Within r²SCAN, InGaO3 (R-3) is found to have a 1D u_rms(In) at 0 K of 0.032 Å, a 1D u_rms(Ga) at 0 K of 0.036 Å and a 1D u_rms(O) at 0 K of 0.052 Å.
MgCo₄Ga₃ (R-3m) was studied in PET-OMat-S (machine-learned potential), where its bulk modulus B_0 equals 155 GPa.
AgGaSnSe₄ (I-4) was studied in r²SCAN+rVV10, where its shear elastic modulus equals 16.9 GPa, its E equals 43.5 GPa, its Poisson's coefficient ν equals 0.29, its theoretical density equals 5.49 g/cm^3, its modulus of hydrostatic compression equals 33.9 GPa and its universal anisotropy index A^U equals 1.2. In experiments on AgGaSnSe4 (tetragonal), the density is 5.419 g/cm³ (calculated from X-ray cell).
The (110) surface of AlTi2AsO8 (I-42d) was studied in r²SCAN, where its valence band maximum below the vacuum level equals 7.44 eV.
The (100) face of Ba₂Cd(BO₃)₂ (Ccce) was studied in r²SCAN, where its specific surface energy equals 0.32 J/m^2.
zinc indium telluride (100) on top of titanium dioxide (110) (P4₂/mnm) was studied in r²SCAN+rVV10 with HSE06 band edges, where its barrier height for holes going from ZnIn₂Te₄ to TiO₂ equals 2.59 eV and its barrier height for electrons going from TiO₂ to ZnIn₂Te₄ equals 0.662 eV.
Within r²SCAN, MgZr₄Ru₅ (P4/mmm) is found to have a bulk modulus B_0 of 172 GPa.
bismuth scandate (BiScO₃) (Pcca) was studied in r²SCAN, where its energy above the convex hull equals 89 meV per atom, its crystal binding energy relative to isolated atoms equals 5.45 eV per atom, its theoretical density equals 6.63 g/cm^3 and its formation enthalpy with spin-orbit coupling equals -2.393 eV per atom.
Within r²SCAN+rVV10, Cs2Pd3S4 (Fmmm) (at 600 K) is found to have a third-order force as a percentage of the second-order force for classical thermal displacements of 28, a % of heat-carrying phonon scattering from 4ph processes of 21 and a percentage contribution of tunneling to thermal conductivity of 7.
The (100) face of Ta₅Au (Cmmm) (3.4 Å thick film) was studied in HSE06 (remark: doubtful), where its D(E) averaged from about 0.2 eV below to about 0.2 eV above E_F equals 0.725 states/eV per atom.
Within r²SCAN, Li₂SrSnS₄ (I-42m) is found to have a mean vibrational wavenumber of the Li sublattice of 299 1/cm, a mean vibrational wavenumber of the Sr sublattice of 97 1/cm, a mean vibrational wavenumber of the Sn sublattice of 152 1/cm and a mean vibrational wavenumber of the S sublattice of 220 1/cm.
Within r²SCAN, the (210) face of VW (Pm-3m) is found to have an electron work function of 4.23 eV.
the vanadium diselenide/ML hafnium diselenide contact was studied in r²SCAN+rVV10, where its work of separation without relaxation equals 0.266 J/m^2, its height of the monolayer above the substrate surface equals 3.413 Å, its WF of the contact equals 5.226 eV and its VL shift on addition of the two-dimensional layer equals 0.002 eV.
Within r²SCAN, Ir-193 Mossbauer data on Y₂Ir₅SnSi₂ (P4/mbm) is found to have an average isomer shift relative to Ir metal of -0.20 mm/s.
Conduction-band electrons in Cs₃PtH₅ (P4/mbm) was studied in HSE06 + SOC, where its thermoelectric power (TEP) at 600 K with doping of 1e+18 per cubic centimetre equals -632 μV K⁻¹, its thermoelectric power (TEP) at 600 K with doping of 1e+19 per cubic centimetre equals -434 μV K⁻¹, its thermoelectric power (TEP) at 600 K with doping of 1e+20 per cubic centimetre equals -241 μV K⁻¹ and its thermoelectric power (TEP) at 600 K with doping of 1e+21 per cubic centimetre equals -79 μV K⁻¹.
Within r²SCAN, FePd₈Al₂ (C2/m) is found to have an elastic tensor component C46 of 15.2 GPa.